## Bi12SnO20 (space group I23)
r²SCAN results
minimum optical phonon frequency ω_min at the Γ point (imaginary modes negative): 46.22 cm-1